Computed values

| Compound | Symmetry | System | Theory | Remark | Result |
|---|---|---|---|---|---|
| Cl6 Cr1 Rb3 | R-3c, No. 167 | - | r2SCAN+U+rVV10 | - | electron effective mass 10.00 mₑ |
| Ba2 Ca1 O6 U1 | C2/m, No. 12 | vacancy on the U sublattice (V_U), in the growth that favours it most | r2SCAN with HSE06 band edges | further charges may be stable | E_form at the VBM (q = -2) 10.58 eV; E_form at the VBM (q = -3) 13.40 eV; E_form at the VBM (q = -4) 15.89 eV; E_form at the VBM (q = -6) 21.73 eV |
| Gd2 Mg3 Ni2 | Cmmm, No. 65 | - | r2SCAN | - | DOS(EF) 0.56 per eV per atom |
| chalcopyrite Ga0.5Al0.5As | - | at 600 K | r2SCAN | - | lattice contribution to the thermal conductivity 18 W/(m K); lattice thermal conductivity without isotope scattering 18 W/(m K); lattice contribution to the thermal conductivity with 100 nm grains 7.2 W/(m K); lattice component of thermal diffusivity 10 mm²/s; isochoric volumetric heat capacity 1.77 MJ/(m³ K); heat-capacity-weighted mean anharmonic linewidth relative to frequency (%) 0.94 |
| BaRuSi | Cmcm | - | r2SCAN+rVV10 | - | average Bader volume per Ba atom 39.5 Å^3; average Bader volume per Ru atom 20.5 Å^3; average Bader volume per Si atom 27.1 Å^3 |
| Sc3BiO | Pm-3m | - | r2SCAN+rVV10 | - | mean atomic volume 18.0 Å³/atom |
| Co3 V2 Zn2 | R-3m, No. 166 | - | r2SCAN | - | formation enthalpy -0.05 eV/atom |
| Cu3 Hf1 Li1 Se4 | P-43m, No. 215 | - | r2SCAN | - | energy above hull (E_hull) 23 meV/atom; atomisation energy per atom 4.13 eV/atom; mass density 5.90 g/cc; heat of formation with spin-orbit effects included -0.824 eV/atom |
| Cu1 Ga3 Nd1 | I4mm, No. 107 | - | r2SCAN | - | net magnetic moment μ 0.65 μB per atom |
| Ru2PdNiSiGe3 | P1 | P1 order with 17% unlike pairs | N12 | doubtful: it includes the strain energy of another functional's geometry | configurational energy (Cm ordering taken as zero) -7.680 meV/atom |
| Al1 Au2 In1 Sr1 | I-4m2, No. 119 | - | r2SCAN | - | bulk modulus 74 GPa |
| Tc2 W1 Zr1(111) surface | Fm-3m, No. 225 | - | r2SCAN | - | γ_surf 3.04 J m-2 |